Simulation summary

Li2HgCl3I (P1); DD-r²SCANH; calculated bandgap 4.93 eV
Cs3InS3 (C2/m); HSE06; calculated bandgap 3.49 eV
SrLa2Hg3 (P4/mmm), applied [100]–[001] shear of +4.5%; r²SCAN+SOC; calculated bandgap 0.00 eV
Li2ReBr6 (P-31m), atomically thin sheet, 1-layer; HISS (remark: not the ground state); calculated bandgap 3.65 eV